Computed values

formula & symmetry & case & functional & result \\
\hline
Au5Pd4 & #139 & (301) facet & RPBE & E_ads(O) from RPBE 2.017 eV; *OOH adsorption energy ΔE from RPBE 4.19 eV; RPBE adsorption energy of O relative to that of OOH -2.17 eV \\
NdZnGe & P63/mmc & (10-14) surface & RPBE & E_ads(O) from RPBE -1.89 eV; *CO adsorption energy ΔE from RPBE -0.87 eV; RPBE adsorption energy of O relative to that of CO -1.02 eV \\